First-principles data

Q: What does SevenNet-0 (machine-learned potential) give for ordered MgS0.8Te0.2 [I-4m2, no. 119]?
A: The Hill shear modulus is 16.37 GPa, the Hill Young's modulus E_H is 43.84 GPa, the c11 is 73.81 GPa, the c12 is 24.60 GPa, the c13 is 37.67 GPa and the c33 is 61.08 GPa.

Task: estimate the r2SCAN+U+rVV10 result for KNiRhBr6 [P312].
Answer: conduction-band effective mass 5.20 m_e

Q: What does r2SCAN+rVV10 give for C11H9AuCl3N [P-1]?
A: The distance to the convex hull is 211 meV atom⁻¹, the atomization energy per atom is 4.83 eV per atom, the density is 2.49 g/cm^3 and the formation energy per atom including spin-orbit coupling is -0.102 eV per atom.

Task: estimate the r2SCAN+rVV10 result for PbS2Tl2 [P-3m1, no. 164].
Answer: elastic shear modulus 15 GPa and tensile modulus 38 GPa

Task: estimate the DFT (r2SCAN) result for Au3SiSn2 [C2/c, no. 15].
Answer: heat of formation -0.01 eV per atom

Task: estimate the HSE06 + spin-orbit coupling result for electron carriers in ordered Hf0.5Zr0.5O2 [P2_1/c, no. 14].
Answer: thermopower at 600 K for a doping level of 1e+18 cm⁻³ -739 μV/K, thermopower at 600 K for a doping level of 1e+19 cm⁻³ -542 μV/K, thermopower at 600 K for a doping level of 1e+20 cm⁻³ -350 μV/K and thermopower at 600 K for a doping level of 1e+21 cm⁻³ -186 μV/K

Q: What does DFT (r2SCAN) give for C3OTi4 [Cmmm, no. 65]?
A: The λ is 0.37, the relative contribution of the three lowest phonon branches to λ is 21 %, the superconducting critical temperature T_c is 0.46 K, the superconducting Tc from anisotropic theory is 0.63 K, the superconducting transition temperature from the McMillan formula is 0.53 K and the Tc (Allen-Dynes) is 0.54 K.

Task: estimate the DFT (r2SCAN) result for Sr3MgSi2O8 [C2/c].
Answer: electric field gradient (EFG) V_zz at magnesium nuclei 0.88 ×10²¹ V/m², Mg quadrupolar asymmetry parameter η_Q 0.49, magnitude of the Mg quadrupole coupling constant 4.24 MHz, max. NQR freq. (Mg) 1.22 MHz, electric field gradient (EFG) V_zz at silicon nuclei -2.49 ×10²¹ V/m² and Si quadrupolar asymmetry parameter η_Q 0.49